Simulation summary

1. aluminum nitride (AlN), Ag interstitial migration, 1+ charge state: hybrid DFT (HSE06) barrier to migration along the (0 0 1) plane 0.90 eV